Calculated properties

hexagonal Al3AgLa3Ge2 in P-62m was studied in PBEsol, where its unit cell volume (9 atoms) equals 202.8 Å³ and its volume per atom equals 22.54 Å³.
Ge6Se5Te in C2/m was studied in PBEsol, where its volume of the conventional unit cell equals 530.7 Å³ and its number of formula units Z equals 2.